We ran DFT (r2SCAN) on orthorhombic intermetallic LaRhPdAu (Pmmm, #47) and found that its electron-phonon mass enhancement parameter λ is 0.210 and its electronic mean free path ℓ at 300 K is 14.99 nm.
When A15 molybdenum is calculated with DFT-PBEsol, the electron-phonon mass enhancement parameter λ is 0.442 and the electronic mean free path ℓ at 300 K is 5.703 nm. Measurements on Mo (bcc, Im-3m) find an electron–phonon coupling constant of 0.41 (by McMillan's formula, Coulomb pseudopotential taken as 0.13).
We ran DFT (r2SCAN) on orthorhombic hafnium tantalum nitride Hf3TaN4 (Pmm2, #25) (+0.75% axial strain in the [100] direction) and found that its electron-phonon mass enhancement parameter λ is 0.549 and its electronic mean free path ℓ at 300 K is 5.448 nm.
We ran DFT-PBEsol on orthorhombic intermetallic Ta7Al (Cmmm, #65) (in the unit cell of V7Al) and found that its electron-phonon mass enhancement parameter λ is 0.546 and its electronic mean free path ℓ at 300 K is 5.370 nm.
We ran DFT-PBEsol on vanadium aluminum carbide MAX phase (P63/mmc, #194) (-1.5% (10-10) biaxial strain, out-of-plane dimension fixed) and found that its electron-phonon mass enhancement parameter λ is 0.257 and its electronic mean free path ℓ at 300 K is 8.789 nm.